Simulation summary

| Compound | Space group | System | Theory | Strain perpendicular to the (11-20) plane [%] |
|---|---|---|---|---|
| hexagonal SrIr$_2$In$_9$ | No. 191 | biaxially strained by +2.4% in the (11-20) plane | r2SCAN | -2.014 |